YOCl (space group R-3m) | r2SCAN+D3(BJ) | volume of the unit cell (hexagonal axes) 346.2 Å³ | number of atoms in the cell 18
Y6CdIn5 (space group Cmmm) | PBEsol | volume of the unit cell 608.0 Å³ | number of atoms in the cell 24
K2CdTe2 (space group Ibam) | r2SCAN | volume of the unit cell 770.8 Å³ | number of formula units Z 4 | volume per atom 38.54 Å³
TaVCN (space group R3m) | SevenNet-l3i5 (machine-learned potential) | volume of the unit cell (hexagonal axes, Z = 3) 121.7 Å³
SnCdO2 (space group P4/nmm) | rev-vdW-DF2 | volume of the unit cell 161.1 Å³ | number of formula units Z 2 | volume per atom 20.14 Å³
NiCu (space group P-6m2) | PBEsol | volume of the unit cell 21.60 Å³ | number of atoms in the cell 2 | volume per atom 10.80 Å³
RhPt (space group I41/amd) | r2SCAN | volume of the unit cell 116.0 Å³ | number of atoms in the cell 8
type-I clathrate Ge15P8Te4 | r2SCAN+rVV10 | volume of the unit cell (54 atoms) 1106 Å³
ErIrSi3 (space group I4mm) | SevenNet-l3i5 (machine-learned potential) | volume of the unit cell (Z = 2) 171.4 Å³ | volume per atom 17.14 Å³
In2MoSbO8 (space group Cmmm) | r2SCAN+U | volume of the unit cell (24 atoms) 292.1 Å³
Lu4ReTe2 (space group I4/mcm) | PBEsol | volume of the unit cell 736.4 Å³ | number of formula units Z 4
silver iodate (space group Pbca) | r2SCAN+rVV10 | volume of the unit cell 601.6 Å³ | number of atoms in the cell 40